Calculated properties

r²SCAN predicts that Y2Pd9Sn in P4/mmm has a bulk modulus of 146 GPa.
r²SCAN predicts that ordered Hf0.5Zr0.5NbSi in No. 107 has a bulk modulus of 159 GPa.
r²SCAN predicts that Zr5VFe4 in No. 123 has a bulk modulus of 111 GPa.
r²SCAN predicts that SrRuF6 in No. 5 has a bulk modulus of 42 GPa.